DFT results

| crystal | space group | method | result | observed |
|---|---|---|---|---|
| Ag3SnTe3 | R-3, No. 148 | r²SCAN+rVV10 | ΔE_hull 45 meV atom⁻¹; E_coh per atom 3.04 eV atom⁻¹; N(E_F) 0.25 per eV per atom; unrenormalised electronic heat capacity coefficient 4.13 mJ/(mol K²); mass per unit volume 7.27 g/cm³; formation energy per atom including spin-orbit coupling -0.104 eV atom⁻¹ | - |
| FeRh3Al2 | P4/mmm, No. 123 | DFT-r2SCAN | ΔE_hull 15 meV atom⁻¹; E_coh per atom 5.55 eV atom⁻¹; N(E_F) 0.32 per eV per atom; unrenormalised electronic heat capacity coefficient 4.56 mJ/(mol K²); mass per unit volume 8.73 g/cm³ | - |
| Co3GaAl2 | P4/mmm, No. 123 | PBEsol+DMFT | Sommerfeld coefficient γ 8.004 mJ/(mol K²) | - |
| rock-salt InN | Fm-3m, No. 225 | PET-OMAD-S (machine-learned potential) | orientation-averaged linear thermal expansion coefficient α_L(300 K) 12.80 10⁻⁶/K; overall Grueneisen parameter (T = 300 K) 2.350; C_p(300 K) 43.72 J/(mol K); entropy (298.15 K) 48.22 J/(mol K) | InN (P63mc): standard entropy = 10.4 cal/(mol K) (298.15 K); InN (wurtzite, P63mc): linear thermal expansion coefficient = 3.8 10⁻⁶/K (298 K), heat capacity = 41.8 J/(mol K) (300 K) |
| PbPdPt2O6 | Cmmm, No. 65 | PBEsol+DMFT | Sommerfeld coefficient γ 7.90 mJ/(mol K²) | - |
| Ti(SO3)2 | P2_1/c, No. 14 | r²SCAN+U | phonon entropy at 50 K 14.4 J/(mol K); phonon entropy at 100 K 45.9 J/(mol K); phonon entropy at 200 K 109.8 J/(mol K); phonon entropy at 298 K 164.7 J/(mol K); phonon entropy at 600 K 289.8 J/(mol K); phonon entropy at 1000 K 396.0 J/(mol K) | - |
| Mg3Hf2Zr2 | Cmmm, No. 65 | DFT-r2SCAN | ΔE_hull 72 meV atom⁻¹; E_coh per atom 4.12 eV atom⁻¹; N(E_F) 0.40 per eV per atom; unrenormalised electronic heat capacity coefficient 6.58 mJ/(mol K²); mass per unit volume 6.29 g/cm³; formation energy per atom including spin-orbit coupling 0.055 eV atom⁻¹ | - |
| Ca2LaInTe4 | P2/m, No. 10 | r²SCAN+rVV10 | phonon entropy at 50 K 65.6 J/(mol K); phonon entropy at 100 K 161.6 J/(mol K); phonon entropy at 200 K 285.6 J/(mol K); phonon entropy at 298 K 362.4 J/(mol K); phonon entropy at 600 K 500.8 J/(mol K); phonon entropy at 1000 K 602.4 J/(mol K) | - |
| Co2Rh4Ir3 | C2/m | DFT-r2SCAN | ΔE_hull 50 meV atom⁻¹; E_coh per atom 5.82 eV atom⁻¹; N(E_F) 0.98 per eV per atom; unrenormalised electronic heat capacity coefficient 20.79 mJ/(mol K²); mass per unit volume 15.25 g/cm³; formation energy per atom including spin-orbit coupling 0.014 eV atom⁻¹ | - |
| Ni2Pd | Fd-3m | DFT-r2SCAN | ΔE_hull 81 meV atom⁻¹; E_coh per atom 4.40 eV atom⁻¹; N(E_F) 1.39 per eV per atom; unrenormalised electronic heat capacity coefficient 9.81 mJ/(mol K²); mass per unit volume 10.23 g/cm³ | - |
| Y2RhGe2 | P4/mbm, No. 127 | DFT-r2SCAN | ΔE_hull 47 meV atom⁻¹; E_coh per atom 5.27 eV atom⁻¹; N(E_F) 0.44 per eV per atom; unrenormalised electronic heat capacity coefficient 5.20 mJ/(mol K²); mass per unit volume 7.09 g/cm³ | - |
| Sn2S3 | P21/m | r²SCAN+rVV10 | phonon entropy at 50 K 24.5 J/(mol K); phonon entropy at 100 K 63.0 J/(mol K); phonon entropy at 200 K 127.0 J/(mol K); phonon entropy at 298 K 171.5 J/(mol K); phonon entropy at 600 K 255.5 J/(mol K); phonon entropy at 1000 K 318.5 J/(mol K) | - |